crystal, space group, system, method, remark, result
Rh₃Sb, "P6₃/mmc, #194", -, DFT (r2SCAN), -, "absorption cross section per particle volume (C_abs/V) for a small sphere immersed in water, 400 to 700 nm 12 μm²/μm³; absorption cross section per particle volume (C_abs/V) for a small sphere immersed in water, 700 to 1350 nm 3.2 μm²/μm³"
CrW₄Nb₂Ta, "R-3m, #166", -, MACE-MPA-0 (machine-learned potential), -, C44 122.8 GPa; ν_VRH 0.338; polycrystalline P-wave velocity 5.358 km s⁻¹; shear sound speed (polycrystalline) 2.650 km s⁻¹; ΘD (elastic) 348.8 K
Cu₂Mg₂Ba₃Sb₄, "P-3m1, #164", -, HSE06+SOC, -, "conductivity-to-relaxation-time ratio (undoped, a direction, 300 K) 6.8e-05 ×10¹⁸ per Ω m s; conductivity-to-relaxation-time ratio (undoped, a direction, 600 K) 0.044 ×10¹⁸ per Ω m s; conductivity-to-relaxation-time ratio (undoped, a direction, 900 K) 0.46 ×10¹⁸ per Ω m s; intrinsic σ/τ along c at room temperature 8.5e-06 ×10¹⁸ per Ω m s; intrinsic σ/τ along c at 600 K 0.0037 ×10¹⁸ per Ω m s; intrinsic σ/τ along c at 900 K 0.030 ×10¹⁸ per Ω m s"
TiTa4Mo5, P4/mmm, -, DFT (r2SCAN), "metallic, and in good metals electrons carry most of the heat", Pugh's ductility index (B/G) 3.98; compressional wave velocity 4.89 km s⁻¹; transverse sound velocity 2.12 km s⁻¹; average elastic wave velocity vm 2.40 km s⁻¹; Debye temperature θD 281 K; minimum lattice thermal conductivity 0.79 W/m-K
HoNiSi2, Cmcm, -, DFT (r2SCAN), -, mean interband ε″ (800–2500 nm) 20
MnBa₂O₃, "C2/c, #15", -, r²SCAN+U, -, average partial charge on barium by Bader partitioning 1.49 e; average partial charge on manganese by Bader partitioning 1.34 e; average partial charge on oxygen by Bader partitioning -1.44 e
BiTeSe, "C2/m, #12", at T = 300 K, r²SCAN+rVV10, -, cubic-to-harmonic force ratio in percent at classical thermal displacements 20; percentage contribution of four-phonon processes to the scattering of heat-carrying phonons 10; percentage contribution of tunneling to thermal conductivity 4
MnPtSe4, P2/m, -, r²SCAN+rVV10, -, "relative change in magnetic moment per unit volumetric strain, (dM/M)/(dV/V) 0.09; bulk modulus (K) 18.2 GPa"
InSc₂Y, "I-4m2, #119", -, DFT (r2SCAN), -, ε′(633 nm) -3.5; imaginary part of the dielectric function at 633 nm 19
In₂PrRbBr₆, "R3, #146", -, r²SCAN+rVV10, -, nearest-neighbour Pr–Br distance 2.90 Å; nearest-neighbour In–Br distance 3.14 Å; nearest-neighbour Rb–Br distance 3.29 Å
ZnLa₆Ge₂S₁₄, "P3, #143", p-type carriers, HSE06+SOC, -, (S²σ/τ)_max at room temperature 3.8 ×10¹⁰ W/(m K² s); (S²σ/τ)_max at T = 600 K 9.9 ×10¹⁰ W/(m K² s)
Hf4SnC3, P63/mmc, -, DFT (r2SCAN), -, elastic tensor component C11 375 GPa; elastic tensor component C12 88.9 GPa; elastic tensor component C13 97.2 GPa; elastic tensor component C33 337 GPa; elastic tensor component C44 126 GPa
ordered Cd₀.₅Hg₀.₂₅Zn₀.₂₅S, "R3m, #160", uniaxial strain ∥ [1-100]: +2%, DFT (PBEsol), -, strain-induced change in total energy 1.561 meV per atom; uniaxial normal stress (compression negative) 1.087 GPa
Y₄Te₃S₄, "C2/m, #12", -, DFT (PBEsol), -, formation energy -1.76 eV atom⁻¹
K4SeS, R-3m, -, r²SCAN+rVV10, -, ΔE_hull 2 meV per atom; cohesive energy per atom 2.86 eV atom⁻¹; theoretical density 2.11 g/cm³
Bi2SiO5, Cmc21, interstitial H, r²SCAN with HSE06 band edges, -, transition level ε(+/−) measured from the VBM 3.30 eV; transition level ε(+/−) measured down from the CBM 0.72 eV
glaserite-type Rb₁.₅Na₀.₅RuO₄, -, -, hybrid DFT (HSE06), -, computed minimum direct band gap 2.63 eV
Sb4TeS5, Pmn21, carriers: electrons, hybrid DFT (HSE06), -, smallest principal electron effective mass (HSE06) 0.24 m₀; HSE06 conduction-band effective mass in the heavy-mass direction 3.93 m₀; assured electron DOS mass mde calculated with the HSE06 hybrid functional 1.23 m₀; electron Fermi-surface complexity factor calculated with the HSE06 hybrid functional 3; assured electron Fermi-surface complexity factor Nv*K* at the HSE06 level 3; smallest HSE06-calculated vertical energy difference between the electron band and the next band near the CB edge 0.00 eV
CuLiNa₂F₆, "P2₁/c, #14", -, r²SCAN shifted to the HSE06 gap, -, RI (long-wavelength limit) 1.53; electronic part of the relative permittivity (εel) 2.35; RI at 589 nm 1.56; zero-frequency electronic birefringence Δn(0) 0.005; birefringence at 589 nm 0.006; constringence 23
Ti6MoCo5, Cmmm, "(010) surface, 18.8 Å film", hybrid DFT (HSE06), -, electron work function 4.42 eV
chalcopyrite CdSiSb₂, -, -, r²SCAN+rVV10, -, atomic volume 29.9 Å^3/atom
Zr₂AgS₄, "Fd-3m, #227", -, DFT (r2SCAN), -, reflectance at a wavelength of 450 nm 32 %; reflectance at a wavelength of 550 nm 32 %; reflectance at a wavelength of 633 nm 25 %; reflectance at a wavelength of 650 nm 24 %
ordered Cd₀.₂Zn₀.₈Se, "I-4m2, #119", -, DFT (r2SCAN), signs depend on the cell's orientation, ionic contribution to the clamped EO tensor element r51 0.46 pm/V; ionic contribution to the clamped EO tensor element r13 0.24 pm/V
KPN₂, "I-42d, #122", -, DFT (r2SCAN), -, incompressibility 151 GPa
Ca2MgO3, Immm, electrons, HSE06+SOC, -, Seebeck coefficient at room temperature and a carrier concentration of 1e+18 cm⁻³ -456 μV K⁻¹; Seebeck coefficient at room temperature and a carrier concentration of 1e+19 cm⁻³ -267 μV K⁻¹; Seebeck coefficient at room temperature and a carrier concentration of 1e+20 cm⁻³ -118 μV K⁻¹; Seebeck coefficient at room temperature and a carrier concentration of 1e+21 cm⁻³ -45 μV K⁻¹
NpPbTlCl₆, "P-31c, #163", -, r²SCAN+rVV10, -, atomic volume 33.4 Å^3/atom
Hf3TiCN3, I4mm, -, PET-OMat-S (machine-learned potential), -, lowest optical phonon frequency at Γ (imaginary shown as negative) 129.1 cm⁻¹
Ba₂CsO₆At, "R-3, #148", -, DFT (r2SCAN), -, lowest optical phonon frequency at Γ (imaginary shown as negative) 68.95 cm⁻¹; average ε∞ 3.542; static refractive index n(0) averaged over directions 1.882; Δn (ne − no) 0.001
InCuLa₂S₅, "Pnma, #62", -, DFT (r2SCAN), -, ΔE_hull 0.0 meV per atom; cohesive energy per atom 4.91 eV atom⁻¹; theoretical density 5.26 g/cm³
CuPt-ordered GaAs₀.₅P₀.₅, -, "substitutional Cr impurity at the Ga site, 3a (0, 0, 0)", r²SCAN with HSE06 band edges, -, "spectral width of the emission at room temperature (h⁺ capture, initial q = -1) 0.20 eV"
GaNiFeV, "I-4m2, #119", -, DFT (r2SCAN), -, incompressibility 186 GPa
TlY(SO4)2, P-3m1, -, DFT (r2SCAN), -, electron eff. mass (ab plane) 0.60 m₀; effective electron mass in the c direction 0.76 m₀